Computed values

Ba8As3PI4 [R-3m] | r2SCAN+rVV10 | cell volume per atom: 40.9 Å³/atom
amorphous TiO2, Sb on Ti's site, mean over sites | DFT-HSE06 (remark: this method failed its lab check; a learned potential made the glass) | (+1/0) charge transition level above the VBM: 3.58 eV | (+1/0) charge transition level below the CBM: 0.66 eV | (0/-1) charge transition level above the VBM: 2.56 eV | (0/-1) charge transition level below the CBM: 1.68 eV | (+1/-1) charge transition level above the VBM: 3.07 eV | (+1/-1) charge transition level below the CBM: 1.17 eV
BaPt4In6 [I-42m] | DFT-r2SCAN | cell volume per atom: 23.0 Å³/atom
Zr4PtSi4 [P21/c], (30-2) surface | DFT-r2SCAN | surface energy per unit area: 1.68 J m-2
Ba2CaB2SeS5 [Cm] | DFT-PBEsol | compression modulus: 43 GPa
NbP4O12 [C2/c] | DFT-r2SCAN | effective electron mass at 9° to the a direction: 36 m_e
V2MnCo3Ga2 [Pn-3m] | DFT-r2SCAN | absorption cross section per particle volume (C_abs/V) for a small sphere immersed in water, 400 to 700 nm: 7.7 μm²/μm³ | absorption cross section per particle volume (C_abs/V) for a small sphere immersed in water, 700 to 1350 nm: 3.5 μm²/μm³
Ta6PtAl [Pm-3] | DFT-r2SCAN | interband contribution to ε2 at 0.5 eV: 95 | interband contribution to ε2 at 0.75 eV: 37 | interband contribution to ε2 at 1 eV: 26 | interband contribution to ε2 at 1.25 eV: 43 | interband contribution to ε2 at 1.5 eV: 52 | interband contribution to ε2 at 2 eV: 34
SrAgAs [P6_3/mmc] | DFT-r2SCAN | strontium electric field gradient (Vzz): -0.12 ×10²¹ V/m² | asymmetry parameter of the electric field gradient at Sr: 0.00 | abs(CQ) for Sr: 0.888 MHz | highest nuclear quadrupole resonance frequency of strontium: 0.148 MHz | silver electric field gradient (Vzz): 19.2 ×10²¹ V/m² | asymmetry parameter of the electric field gradient at Ag: 0.00
TaMoPtNi [Pmmm] | DFT-PBEsol | electrical resistivity at 300 K: 13.6 uOhm cm
BaHfS3 (barium hafnium sulfide) [Cmmm], substitutional Bi impurity at the Hf site, 1-in-6 replacement | DFT-r2SCAN | substitution energy: 5.71 eV
HgH2SeBr2 [Cmc21] | r2SCAN+rVV10 | calculated direct gap Eg^dir: 2.41 eV | calculated band gap in the presence of spin-orbit coupling: 2.20 eV
Co3Al9Si [P6_3/mmc] | DFT-r2SCAN | cell volume per atom: 13.4 Å³/atom
L12 TiPt3, substitutional Ag impurity at the Ti site, 1-in-8 replacement | r2SCAN+rVV10 (remark: doubtful) | D(E) averaged from about 0.4 eV below to about 0.4 eV above EF: 0.424 states/eV per atom
wurtzite silicon carbide, interstitial H, Δμ at the growth limit of lowest defect ΔHf | r2SCAN with HSE06 band edges | charge-state +1 formation energy (EF at the VB maximum): 1.42 eV | charge-state 0 formation energy (EF at the VB maximum): 3.71 eV | charge-state -1 formation energy (EF at the VB maximum): 5.00 eV
Pr2AgAu [P21/m] | Meep, on r2SCAN | wire grid polariser extinction ratio (ER) at 365 nm: 17.3 dB | wire-grid pass-axis transmission (365 nm): 62 %